{"compound": "tetragonal Ta7VAu4", "space_group": "I4mm, no. 107", "method": "r²SCAN", "volume of the unit cell [Å³]": 416.0, "number of formula units Z": 2}
{"compound": "orthorhombic WMoCuPt", "space_group": "Pmmm, no. 47", "method": "r²SCAN", "unit-cell volume (4 atoms) [Å³]": 58.20}
{"compound": "hexagonal Ti4CoAlN2", "space_group": "P-6m2, no. 187", "method": "PET-OMat-S (machine-learned potential)", "unit cell volume (Z = 1) [Å³]": 99.82}
{"compound": "orthorhombic CdZn2S2Se", "space_group": "Imm2, no. 44", "method": "PBEsol", "cell volume [Å³]": 263.9, "number of atoms in the cell": 12}
{"compound": "orthorhombic ZnGeN2", "space_group": "Pna21", "method": "r²SCAN", "unit cell volume (16 atoms) [Å³]": 182.2}
{"compound": "Rh2NiSn", "space_group": "Fm-3m", "method": "PET-OMat-S (machine-learned potential)", "unit cell volume [Å³]": 237.0, "number of atoms in the cell": 16}
{"compound": "orthorhombic CoCd2", "space_group": "Fddd, no. 70", "method": "PBEsol", "volume of the unit cell [Å³]": 820.0, "number of atoms in the cell": 48}
{"compound": "Zr2Pt2GaSb", "space_group": "Pmc21", "method": "r²SCAN", "volume of the unit cell [Å³]": 225.4, "number of formula units Z": 2}
{"compound": "Sc2AuN", "space_group": "Cmcm", "method": "r²SCAN", "volume of the conventional unit cell (Z = 4) [Å³]": 248.0}
{"compound": "cubic CuMnCr4S8", "space_group": "F-43m, no. 216", "method": "r²SCAN", "volume of the conventional unit cell [Å³]": 993.4, "number of atoms in the cell": 56}
{"compound": "orthorhombic SrTbCuSe3", "space_group": "Cmcm, no. 63", "method": "r²SCAN", "unit cell volume (24 atoms) [Å³]": 590.4}
{"compound": "Y6IrO12", "space_group": "R-3", "method": "r2SCANh", "unit cell volume (hexagonal axes, Z = 3) [Å³]": 763.8}
{"compound": "monoclinic Sc3GaAlN5", "space_group": "Cm, no. 8", "method": "PET-OMAD-S (machine-learned potential)", "unit cell volume [Å³]": 205.8, "number of atoms in the cell": 20}
{"compound": "triclinic Li8Se3SO16", "space_group": "P1, no. 1", "method": "SevenNet-0 (machine-learned potential)", "unit cell volume (Z = 1) [Å³]": 373.8}
{"compound": "rhombohedral Li7TiO6", "space_group": "R3, no. 146", "method": "SevenNet-0 (machine-learned potential)", "conventional cell volume (hexagonal axes) [Å³]": 392.0, "number of formula units Z": 3}
{"compound": "MgZr2O5", "space_group": "Cmcm", "method": "SevenNet-0+D3(BJ) (machine-learned potential)", "unit-cell volume [Å³]": 437.9, "number of formula units Z": 4, "volume per atom [Å³]": 13.68}